Cd1 Hg2 Te4 Zn1 in Amm2; Stillinger-Weber (force field); unit cell volume (16 atoms) 517.7 Å³; volume per atom 32.36 Å³
I3 Pt1 in C2/c; DFT-r2SCAN; unit cell volume (Z = 8) 1126 Å³; volume per atom 35.17 Å³
Cu3 In2 Ni3 Sb2 in Pmm2; PET-MAD-S 1.6 (machine-learned potential); unit cell volume 161.7 Å³; number of formula units Z 1
O12 Y6 Zr1 in R-3; DFT-r2SCAN; unit cell volume (hexagonal axes) 786.0 Å³; number of atoms in the cell 57
chalcopyrite AgAlSe2 in I-42d; optPBE-vdW; unit cell volume (Z = 4) 408.9 Å³
NbPdAl in P63/mmc; optB86b-vdW; unit cell volume 94.24 Å³; number of atoms in the cell 6; volume per atom 15.71 Å³
N2 Pb1 Ti1 in P-6m2; DFT-PBE; unit cell volume 62.00 Å³; number of formula units Z 1; volume per atom 15.50 Å³
C1 Nb2 in Pnnm; DFT-r2SCAN; unit cell volume (Z = 2) 84.03 Å³; volume per atom 14.00 Å³
Ag1 Ge2 Mg1 Sr1 in I-4m2; DFT-r2SCAN; unit cell volume 221.3 Å³; number of formula units Z 2
C6 Co1 Er1 N6 in P63/mmc; DFT-r2SCAN; unit cell volume (28 atoms) 607.6 Å³
Ag2 Se1 Si1 Sr1 Te3 in P1; DFT-HSE06; unit cell volume (Z = 1) 241.1 Å³
Au1 Gd1 O1 S1 in Cmme; DFT-r2SCAN; unit cell volume 287.7 Å³; number of formula units Z 4
Be4TeO3 in P-43m; DFT-r2SCAN; unit cell volume (Z = 1) 83.15 Å³; volume per atom 10.39 Å³
Al2 As1 Ga2 N2 P1 in P2; PET-OMAD-S (machine-learned potential); unit cell volume (8 atoms) 124.5 Å³
Al2 Te4 W1 in P422; r2SCAN+rVV10; unit cell volume (Z = 2) 417.2 Å³
Al1 B1 O4 Sr1 in Pccn; DFT-r2SCAN; unit cell volume (56 atoms) 795.2 Å³